DFT results

RhLa2Ge2 (C2/m)
functional: r2SCAN
plasma frequency: 2.38 eV
rms Fermi velocity: 2.62 ×10⁵ m/s
resistivity times mean free path: 27.7 ×10⁻¹⁶ Ω m²
lowest plasma frequency: 1.94 eV
highest plasma frequency: 2.94 eV
resistivity times mean free path along best axis: 22.5 ×10⁻¹⁶ Ω m²

ytterbium dicarbide (I4/mmm)
functional: r2SCAN
plasma frequency: 2.80 eV
rms Fermi velocity: 1.96 ×10⁵ m/s
resistivity times mean free path: 21.8 ×10⁻¹⁶ Ω m²
lowest plasma frequency: 2.57 eV
highest plasma frequency: 3.22 eV
resistivity times mean free path along best axis: 18.9 ×10⁻¹⁶ Ω m²

Mo5V4Ti (P4/mmm)
functional: r2SCAN
plasma frequency: 6.72 eV
rms Fermi velocity: 5.26 ×10⁵ m/s
resistivity times mean free path: 6.43 ×10⁻¹⁶ Ω m²
lowest plasma frequency: 5.75 eV
highest plasma frequency: 7.15 eV
resistivity times mean free path along best axis: 5.66 ×10⁻¹⁶ Ω m²

Ta2TiP (Cmcm)
functional: r2SCAN
plasma frequency: 3.75 eV
rms Fermi velocity: 4.27 ×10⁵ m/s
resistivity times mean free path: 16.0 ×10⁻¹⁶ Ω m²
lowest plasma frequency: 3.72 eV
highest plasma frequency: 3.82 eV
resistivity times mean free path along best axis: 15.3 ×10⁻¹⁶ Ω m²